{"formula": "Cu₃TaTe₄", "sg": "P4̄3m", "case": "hydrogen at an interstitial site", "xc": "r²SCAN+rVV10 with HSE06 band edges", "number of singly occupied orbitals in the +1 charge state": 0.00, "number of singly occupied orbitals in the 0 charge state": 1, "number of singly occupied orbitals in the -1 charge state": 0.00}
{"formula": "Nb₄CS₅", "sg": "C2/m", "xc": "HSE06 hybrid DFT", "calculated bandgap [eV]": 0.00}
{"formula": "Sc₂Ru₃Pt", "sg": "R3̄m", "xc": "SevenNet-l3i5 (machine-learned potential)", "C44 [GPa]": 37.98, "isotropic Poisson ratio (VRH)": 0.384, "polycrystalline longitudinal elastic wave velocity vl [km s⁻¹]": 5.055, "polycrystalline transverse sound velocity [km s⁻¹]": 2.192, "elastic Debye temperature θD [K]": 288.1}
{"formula": "CdBeTe₂", "sg": "I4̄2d", "xc": "r²SCAN+rVV10", "hole effective mass mh* in the (001) plane [mₑ]": 0.54, "mh* along c [mₑ]": 0.51}
{"formula": "Cs₂CuAlCl₅F", "sg": "P1̄", "xc": "HSE06 hybrid DFT", "calculated bandgap [eV]": 4.83}
{"formula": "HfNb₂S₆", "sg": "P3̄1m", "xc": "r²SCAN+D3(BJ)", "cell parameter a [Å]": 5.970, "unit-cell parameter c [Å]": 5.874, "crystal density [g/cm³]": 5.098, "mean nearest-neighbour (NN) spacing [Å]": 2.487}
{"formula": "GeSi3O8", "sg": "C2/m", "xc": "mTASK", "calculated bandgap [eV]": 6.13}
{"formula": "FeVO₄", "sg": "P4̄3m", "xc": "r2SCAN meta-GGA", "total magnetic moment per atom [Bohr magnetons per atom]": 0.00}
{"formula": "crystalline TaWN₂/a-Al₂O₃ stack, with 4.5 interfacial O atoms per nm²", "xc": "r2SCAN meta-GGA", "remark": "a learned potential made the glass; this method failed its lab check", "Φm,eff [eV]": 4.497}
{"formula": "L12 YAl3", "sg": "Pm-3m", "case": "(111) surface", "xc": "r2SCAN meta-GGA", "γ_surf [J/m^2]": 1.28}
{"formula": "PuO", "sg": "R3̄m", "case": "uniaxial strain ε = +2.4% along [11̄00]", "xc": "DFT (PBEsol)", "remark": "doubtful", "near-Fermi-level density of states (DOS, window half-width ≈ 0.4 eV) [states/eV per atom]": 1.725}
{"formula": "diopside (CaMgSi₂O₆)", "case": "manganese-for-magnesium substitution", "xc": "r²SCAN with HSE06 band edges", "charge-state transition level (2+/+) referenced to the VBM [eV]": 1.59, "charge-state transition level (2+/+) under the CBM [eV]": 5.42, "charge-state transition level (+/0) referenced to the VBM [eV]": 2.93, "donor ionization energy (+/0) [eV]": 4.08}
{"formula": "AgZn3GaS5", "sg": "P1", "case": "(010) surface", "xc": "r2SCAN meta-GGA", "γ_surf [J/m^2]": 0.42}
{"formula": "L12 NbRu₃", "case": "indium-for-niobium substitution, site fraction 1/8", "xc": "HSE06 hybrid DFT", "near-Fermi-level density of states (DOS, window half-width ≈ 0.4 eV) [states/eV per atom]": 0.867}
{"formula": "LaYRhIr", "sg": "F4̄3m", "xc": "r2SCAN meta-GGA", "electronic DOS at the Fermi energy [per eV per atom]": 0.43}
{"formula": "ThGa2", "sg": "P6/mmm", "xc": "r2SCAN meta-GGA", "ρλ figure of merit along the worst transport axis [×10⁻¹⁶ Ω m²]": 44.0}